DFT results

a learned potential, harmonic, at constant volume, without any electrons' part, on a structure that the potential relaxed and DFT didn't predicts that schafarzikite-type NiSb$_2$O$_4$ has a MLIP harmonic C$_V$(298 K) of 136.5 J/(mol K).
r2SCAN gives Ca$_3$Ga$_4$Si$_2$ (No. 12) an energy above the convex hull of 108 meV atom⁻¹, a cohesive energy of 3.45 eV atom⁻¹, a total DOS at the Fermi energy of 0.34 per eV per atom, a bare Sommerfeld coefficient of 7.20 mJ/(mol K²) and a D$_{calc}$ of 3.92 g/cc.
PBEsol+DMFT gives samarium cobalt boride (SmCo3B2) (P6/mmm, hexagonal) a Sommerfeld parameter γ of 9.714 mJ/(mol K²).
r2SCAN predicts that Pu$_2$H$_3$Se (No. 194) has an energy above the convex hull of 0.0 meV atom⁻¹, a cohesive energy of 3.72 eV atom⁻¹, a total DOS at the Fermi energy of 0.71 per eV per atom, a bare Sommerfeld coefficient of 10.02 mJ/(mol K²), a D$_{calc}$ of 10.52 g/cc and a heat of formation with spin-orbit effects included of -1.022 eV atom⁻¹.